Boltzmann equation in PET-OMat, on a structure that the potential relaxed and DFT didn't gives BaNi2F6 (P-31m) (temperature: 300, grain: 50) a MLIP-BTE average phonon linewidth normalized by frequency at 300 K of 3.39 %, a wave-like tunneling fraction of κL at 300 K from the Boltzmann transport equation with a machine learning potential of 9.90 %, a Γ_4ph/Γ_total of heat-carrying modes (300 K, BTE, ML potential) of 11.4 % and a mean free path above which phonons carry half of the heat at 300 K (Boltzmann transport, machine-learned potential) of 14.8 nm.